Simulation summary

revPBE+D3(BJ) run on CaSn2Ge2 in P-3m1, #164 finished: energy of formation = -0.3 eV per atom
r2SCAN run on AgBiHf2O6 in R3, #146 finished: energy of formation = -2.6 eV per atom